r2SCAN gives tetragonal Sc₄CoGa₃ (P4/mmm) a Ga 4p PDOS per atom integrated over occupied states of 2.4 and an EF-referenced center of mass of the occupied Ga 4p partial DOS of -2.55 eV. r2SCAN+rVV10 predicts that orthorhombic In₄Cl₃F (Pmn2₁) has a F 2p PDOS per atom integrated over occupied states of 5.6 and a fluorine 2p band centre (filled states only, valence band top at zero) of -5.61 eV.